First-principles data

Within r²SCAN, anatase-type ZrO2 (space group I41/amd) is found to have a mass density of 4.75 g/cc and a crystal binding energy relative to isolated atoms of 7.48 eV atom⁻¹. In the lab, ZrO2 (phase not stated) shows a density of 6.1 g/cm³ (ceramic, hot isostatically pressed) and a cohesive energy of 7.573 eV per atom (heats of formation). RbTa(PO4)2 (space group C2/c) was studied in r²SCAN, where its calculated minimum direct energy gap equals 4.07 eV. Within r2SCAN+rVV10, AsRb₃Te₄Tl (space group P3, trigonal) (remark: the crystal is unstable) is found to have an exothermicity of the O₂ uptake reaction of 6.53 eV per molecule. Within PBE+U, distorted rutile CrF₂ is found to have a heat of formation of -2.9 eV atom⁻¹. As measured, it has a formation enthalpy of -757 kJ/mol (298 K).